CaCu3Ga2 (P6/mmm) by DFT (r2SCAN) → shear modulus 45 GPa, Young's modulus 117 GPa
Sc3Mg3PtAu2 (P-62m) by DFT (r2SCAN) → energy of formation -0.7 eV per atom
orthorhombic Ba2Pd5Ag5 (Pmmm) by DFT (r2SCAN) → bulk modulus 88 GPa
monoclinic BaMnB2O5 (P21/c) by r²SCAN+U → quadrupole coupling size (Mn) 39.0 MHz, highest NQR line (Mn) 11.6 MHz
tetragonal Ta4Nb4Pd (I4/mmm) by DFT (r2SCAN) → interband ε2 (3 eV) 16, interband ε2 (5 eV) 16
L10 FeNi, (0 0 1) surface plane, Fe-terminated, with Ni beneath by DFT (r2SCAN) → work function 4.7 eV
monoclinic Sr3Al2As4 (C2/c) by HSE06 with spin-orbit coupling → calculated band gap 1.7 eV
tetragonal Pt2ZnH (I-4m2) by DFT (r2SCAN) → density 15.89 g/cm³, energy above competing phases 93 meV/atom, cohesive energy 4.02 eV/atom, states at Fermi level 0.27 per eV per atom
orthorhombic PNF2 (Cmc21), N 1s core level by hybrid DFT (HSE06) → binding energy from the valence band top 394.96 eV
BaTiO3/Ba0.5Ca0.5Zr0.75Ti0.25O3 heterostructure, coherently strained to (001)-oriented Ba0.5Ca0.5Zr0.75Ti0.25O3 by a dielectric-dependent hybrid + SOC (remark: this method failed a lab check: barrier for electrons) → electron barrier from the first layer into the second 0.741 eV
monoclinic ZnV3O8 (Cm) by r²SCAN+U (remark: has imaginary modes; without LO-TO splitting) → top optical phonon 1000 cm⁻¹
trigonal ZrTi2Pt3Si3 (P3m1), +2% biaxial strain in the (0001) plane by DFT (PBEsol) → lowest optical phonon at the zone centre (negative if imaginary) 71.35 cm⁻¹, mean electronic relative permittivity 17.93, long-wavelength refractive index (mean over directions) 4.234
rhombohedral Rb2CaNiCl6 (R-3m) by r²SCAN+U+rVV10 → electrons per atom (filled shells, Rb 4p) 6.0, band centre from the valence band top (filled shells, Rb 4p) -8.91 eV, electrons per atom (filled shells, Ni 3d) 8.3, band centre from the valence band top (filled shells, Ni 3d) -2.99 eV, electrons per atom (filled shells, Cl 3p) 5.7, band centre from the valence band top (filled shells, Cl 3p) -1.50 eV
monoclinic germanium antimonide (C2/m), at 600 K by r²SCAN+rVV10 → lattice thermal conductivity 3.3 W/(m K), isotopically pure lattice thermal conductivity 3.4 W/(m K), lattice thermal conductivity in 100 nm grains 2.2 W/(m K), lattice thermal diffusivity 2.3 mm²/s, isochoric heat capacity 1.45 MJ/(m³ K), heat capacity weighted anharmonic linewidth percent of frequency 1.6
K2Ba(CO3)2 (R-3m) by DFT (r2SCAN) → electron mass (in the ab plane) 0.64 m_e, electron mass (along c) 1.1 m_e
triclinic CaLa4Cu6S10 (P-1), electrons by HSE06 + SOC → highest power factor over relaxation time (300 K) 12 ×10¹⁰ W/(m K² s), highest power factor over relaxation time (600 K) 20 ×10¹⁰ W/(m K² s), highest power factor over relaxation time (900 K) 24 ×10¹⁰ W/(m K² s)
orthorhombic Sc3P2 (Pnma), (0 1 0) surface plane, 3.7 Å film by r²SCAN+D3(BJ)-ATM → work function 3.3 eV
tetragonal Y3Pt12Sb (P4/mmm), 121Sb Mössbauer spectrum by DFT (r2SCAN) → isomer shift against InSb (Sb) 0.48 mm/s
orthorhombic MgZnS2 (Pna21) by DFT (r2SCAN) → electron Frohlich coupling 0.741, electron polaron binding 35 meV, electron polaron mass 0.28 m_e, hole Frohlich coupling 1.66, hole polaron binding 80 meV, hole polaron mass 2.2 m_e
Ca2ZnGa (Fm-3m) by DFT (r2SCAN) → interband ε2 (0.5 eV) 56, interband ε2 (0.75 eV) 20, interband ε2 (1 eV) 10, interband ε2 (1.25 eV) 10, interband ε2 (1.5 eV) 12, interband ε2 (2 eV) 12
tetragonal MnFe2In (P4/mmm) by HISS (remark: doubtful: it relaxed to a cell whose proportions differ from the given one's by over 8%) → density of states within about 0.2 eV of the Fermi level 0.369 states/eV per atom, spin polarisation near the Fermi level -38.72 %, largest spin moment on one atom 4.245 μB
monoclinic AgAsOSe (P21) by DFT (r2SCAN) → energy of formation -0.6 eV per atom
rhombohedral ZnInPS (R3m), vacancy on the phosphorus sublattice, in the growth that favours it most by r²SCAN with HSE06 band edges (remark: further charges may be stable) → formation energy with Fermi level at valence band top (charge +3) 1.07 eV, formation energy with Fermi level at valence band top (charge +2) 1.13 eV, formation energy with Fermi level at valence band top (charge +1) 0.71 eV, formation energy with Fermi level at valence band top (charge 0) 1.59 eV, formation energy with Fermi level at valence band top (charge -1) 2.90 eV
monoclinic calcium tellurate (P2/c), on the lattice of CaWO4 by hybrid DFT (HSE06) → calculated band gap 4.1 eV
Ge0.733Pt0.267Te (R3m), random alloy by r²SCAN+rVV10 → mixing energy 40.7 meV/atom, interaction parameter 0.416 eV per shared site, density 7.98 g/cm³, volume above Vegard's law -4.7 %
monoclinic In5AlGa2PAs7 (Pm), -1.5% biaxial strain in the (100) plane by hybrid DFT (HSE06) → longest distance from Ga to its first shell of neighbours 2.487 Å, strain normal to the (100) plane 0.987 %
Li2TlAlSe4 (I-4) by DFT (r2SCAN) → lowest optical phonon at the zone centre (negative if imaginary) 60.16 cm⁻¹, mean electronic relative permittivity 5.860, long-wavelength refractive index (mean over directions) 2.421
monoclinic CuNi3V4Te8 (Pm), double counting: fixed, bands: pbesol, kelvin: 600 by PBEsol+DMFT at 600 K with a fixed double counting, paramagnetic → paramagnet's gap by DMFT 0.0 eV, mass enhancement by DMFT 2.00, electronic heat capacity coefficient γ by DMFT, per formula unit 58.7 mJ/(mol K²), paramagnet's largest lasting local moment along one axis by DMFT 1.00 μB, largest instantaneous local moment along one axis by DMFT 2.18 μB
δ-AuSn, (10-11) surface plane, Au-terminated, with Sn beneath by DFT (r2SCAN) → work function 4.6 eV
Cr in contact with SiGe(100) by r²SCAN with HSE06 band edges → electron barrier 0.64 eV, hole barrier 0.39 eV
trigonal Fr3Bi2Cl9 (P-3m1) by r²SCAN+rVV10 → nearest neighbours (Bi–Cl) 2.59 Å, nearest neighbours (Fr–Cl) 3.77 Å
La2Cu4AlSi3 (P-4m2) by DFT (r2SCAN) → shear modulus 66.6 GPa, Young's modulus 166 GPa, Poisson ratio 0.24, density 6.17 g/cm³, hydrostatic bulk modulus 108 GPa, universal anisotropy index 0.51